- La2Pt3CuGe4 (P-4m2): r²SCAN conventional cell volume 192.2 Å³, number of formula units Z 1
- Li6Co3I14 (No. 2): r²SCAN volume of the conventional unit cell (23 atoms) 712.5 Å³
- La2Au3AgAl4 (P-4m2): r²SCAN unit cell volume (Z = 1) 208.8 Å³
- fluorite-type LaH2 (No. 225): DFT-LDA volume of the unit cell 171.6 Å³, number of formula units Z 4
- Sb2C6AsF9 (No. 1): r2SCAN+rVV10 cell volume 248.2 Å³, number of formula units Z 1
- LuZr3N4 (Cmmm): r²SCAN unit-cell volume 196.5 Å³, number of formula units Z 2
- Ta3Pd2 (No. 139): PET-MAD-S 1.6 (machine-learned potential) unit cell volume 167.3 Å³, number of formula units Z 2, volume per atom 16.73 Å³
- BaSrPbZrO6 (F-43m): MACE-MPA-0 (machine-learned potential) volume of the unit cell 622.1 Å³, number of formula units Z 4
- MgPb3S2Se2 (Cm): GGA-PBEsol unit cell volume 400.3 Å³, number of atoms in the cell 16
- PbSi3C2Ge2 (No. 8): PET-OMAD-S (machine-learned potential) volume of the conventional unit cell 264.3 Å³, number of formula units Z 2
- Pb3Cu2Si2S8 (C2): r2SCAN+rVV10 unit-cell volume (30 atoms) 679.2 Å³
- RhCu2Al (No. 123): r²SCAN volume of the conventional unit cell 50.10 Å³, number of formula units Z 1
- HfPdCuSn2 (No. 119): r²SCAN unit cell volume 192.6 Å³, number of formula units Z 2
- SrSc2S4 (No. 63): MACE-MPA-0 (machine-learned potential) unit cell volume (28 atoms) 613.0 Å³
- SiGeS2Se2 (No. 1): r²SCAN unit-cell volume 152.3 Å³, number of atoms in the cell 6, volume per atom 25.38 Å³
- MgAl2SiN4 (No. 121): r2SCAN+rVV10 unit cell volume (16 atoms) 167.2 Å³
- KCrSnO4 (No. 6): r2SCAN+U cell volume V 103.5 Å³, number of formula units Z 1, volume per atom 14.78 Å³
- YNi2B2C (No. 139): PET-OMat-S (machine-learned potential) volume of the conventional unit cell 130.3 Å³, number of atoms in the cell 12
- TiPtSe4 (No. 12): PBE+D3(BJ) cell volume 249.5 Å³, number of formula units Z 2
- NiPS3 (No. 12): rev-vdW-DF2 cell volume V 362.0 Å³, number of atoms in the cell 20, volume per atom 18.10 Å³
- MgY2S3 (No. 164): PET-OMat-S (machine-learned potential) volume of the conventional unit cell (Z = 1) 121.3 Å³
- K3MnBr5 (No. 140): r2SCAN+U+rVV10 cell volume V 1141 Å³, number of atoms in the cell 36
- TlHgAsS3 (No. 64): r2SCAN+rVV10 volume of the unit cell 1203 Å³, number of atoms in the cell 48
- Pb7O4(BO3)Br3 (C2/c): LAK volume of the conventional unit cell (144 atoms) 3322 Å³, volume per atom 23.07 Å³